{"formula": "KSbBr4", "sg": "No. 12", "xc": "r²SCAN+D3(BJ)", "density [g/cm³]": 3.837, "mean distance to the nearest neighbour [Å]": 2.881, "lattice constant a [Å]": 12.44, "lattice constant b [Å]": 4.231, "lattice constant c [Å]": 8.177, "β of the conventional cell [°]": 104.9}
{"formula": "TaNiGe", "sg": "No. 186", "xc": "r2SCAN", "density [g/cm³]": 12.04, "mean distance to the nearest neighbour [Å]": 2.467, "lattice constant a [Å]": 4.091, "lattice constant c [Å]": 5.941, "mean distance from the Ta site to its 14 nearest neighbours [Å]": 2.830}
{"formula": "TiVFe4", "sg": "F-43m", "xc": "r2SCAN", "density [g/cm³]": 6.88}
{"formula": "V3MoO6", "sg": "No. 155", "xc": "r2SCAN", "density [g/cm³]": 5.59, "energy above competing phases [meV/atom]": 34, "cohesive energy [eV/atom]": 6.10}
{"formula": "Au7Al4S10", "sg": "No. 72", "xc": "r2SCAN", "density [g/cm³]": 6.33, "energy above competing phases [meV/atom]": 59, "cohesive energy [eV/atom]": 3.85, "states at Fermi level [per eV per atom]": 0.27}
{"formula": "CsCaNdTe3", "sg": "No. 59", "xc": "vdW-DF-cx", "density [g/cm³]": 5.18, "energy above competing phases [meV/atom]": 28}
{"formula": "amorphous B24.3Si11.8Sr1.9O62", "xc": "r²SCAN+rVV10", "remark": "a learned potential made the glass", "density [g/cm³]": 2.156, "Young's modulus [GPa]": 36.737, "mean coordination of the cations": 3.564, "mean bond length [Å]": 1.574, "formation energy [eV/atom]": -2.712}
{"formula": "Heusler TiCo2Sn", "case": "+1.5% isotropic strain within the (110) plane", "xc": "PBEsol", "density [g/cm³]": 8.576, "mean distance to the nearest neighbour [Å]": 2.589, "shortest distance from Ti to its first shell of neighbours [Å]": 2.585, "longest distance from Ti to its first shell of neighbours [Å]": 2.646, "strain normal to the (110) plane [%]": -1.179, "experimental value": "unstrained TiCo2Sn (AlCu2Mn type, Fm-3m): density = 8.49 g/cm³ (X-ray density)"}